First-principles data

We ran r2SCAN+rVV10 with HSE06 band edges on Mo_Hf in HfMo2O8 in No. 163 (site multiplicity 2, Wyckoff letter b, coordinates 0, 0, 0) and found that its ZPL (e⁻ capture at q = +2) is 2.36 eV, its structural relaxation energy after a defect of charge +2 captures an electron is 0.60 eV, its mean energy of the phonons coupled to electron capture by a center of charge +2 is 93 meV, its lower bound on the Huang–Rhys factor S for electron capture in charge state +2 is 6.5, its classical barrier for nonradiative electron capture in the +2 charge state is 1.28 eV and its luminescence band maximum for radiative capture of an electron by the defect with charge +2 is 1.76 eV.

We ran r2SCAN with HSE06 band edges on V on Zn's site in BaLa2ZnS5 in I4/mcm (remark: further charges may be stable) and found that its (+3/+2) CTL above the VBM is 0.35 eV, its (+3/+2) CTL below the CBM is 1.99 eV, its (+2/+1) CTL above the VBM is 0.81 eV, its (+2/+1) CTL below the CBM is 1.53 eV, its (+1/0) CTL above the VBM is 1.47 eV and its (+1/0) CTL below the CBM is 0.86 eV.

We ran r2SCAN on Cu2OF2 in No. 72 and found that its heat of formation is -1.20 eV/atom.

When La2RuIr3Sb4 in No. 115 is calculated with r2SCAN, the real dielectric function ε_1(633 nm) is 5.5 and the imaginary part of the dielectric function at 633 nm is 18.

When Nb8Cu2AlIn in No. 89 is calculated with MACE-MPA-0 (machine-learned potential), the K_0 is 159 GPa.

When a LaIr(10-10) slab in No. 194 (film thickness 11.5 Å) is calculated with vdW-DF-cx, the DOS within ~0.2 eV of E_F is 0.512 states/eV per atom.

When Ti2Pd8Zn in C2/m is calculated with r2SCAN, the reflectance at 450 nm is 62 %, the reflectance at 550 nm is 59 %, the reflectance at 633 nm is 59 % and the reflectance at 650 nm is 59 %.

We ran r2SCAN on La2Ir3AgAs4 in No. 115 and found that its Ag 4d PDOS per atom integrated over occupied states is 9.7, its Ag 4d-band center vs. E_F (occupied states) is -5.53 eV, its As 4s PDOS per atom integrated over occupied states is 1.6, its As 4s-band center vs. E_F (occupied states) is -12.00 eV, its As 4p PDOS per atom integrated over occupied states is 3.5 and its As 4p-band center vs. E_F (occupied states) is -4.41 eV.

When C18H16O6 in No. 2 is calculated with r2SCAN+rVV10, the electron effective mass m_n* (density of states) is 5.1 m_e, the N_C (300 K) is 2.9e+20 per cm³, the ΔE to next CB is 1.69 eV, the effective mass (holes) is 5.1 m_e, the m*_DOS,h is 7.1 m_e and the N_V (300 K) is 4.7e+20 per cm³.

When ZrCoSi in No. 62 (-3% isotropic strain within the (100) plane) is calculated with PBEsol, the cell volume per atom is 13.9 Å³ per atom.

We ran SevenNet-l3i5 (machine-learned potential) on MnAg3 in Pm-3m (remark: not the ground state) and found that its polycrystalline P-wave velocity is 3.838 km s⁻¹, its polycrystalline transverse sound velocity is 1.617 km s⁻¹ and its θ_D from elastic constants is 210.6 K.

When Mo2TiSe3Te3 in No. 8 is calculated with rev-vdW-DF2, the heat of formation is -0.57 eV/atom.

In experiments on unstrained InGaO3 (β-Ga2O3 type, C2/m), the band gap is 3.3 eV (approximate). When InGaO3 in No. 36 ([100] axis strained uniaxially by -1.5%) is calculated with HSE06+D3(BJ), the calculated lowest direct bandgap is 3.549 eV, the strain energy is 1.894 meV/atom and the applied uniaxial stress (σ > 0 for tension) is -3.349 GPa.

We ran r2SCAN+rVV10 with HSE06 band edges on a film of PtSe2(0001) (P-3m1) on TiO2(110) (P4_2/mnm) (remark: this method failed a lab check: a barrier's change between two metals on one substrate) and found that its Φ_Bn is 0.64 eV and its Φ_Bp is 2.73 eV.

When Na2TlSbBr6 in No. 146 is calculated with r2SCAN+rVV10, the Br 4p PDOS per atom integrated over occupied states is 5.5 and the DOS-weighted average of E − E_VBM over occupied Br 4p states is -2.09 eV.

When Na3BaEu2BiSb2 in No. 38 is calculated with r2SCAN+rVV10, the cell volume per atom is 32.1 Å³ per atom.